Sc2O2S [P63/mmc] by r2SCAN => unit cell volume (10 atoms) 135.2 Å³
trigonal TlPbAsF₆ [No. 143] by r2SCAN+rVV10 => unit-cell volume (9 atoms) 144.1 Å³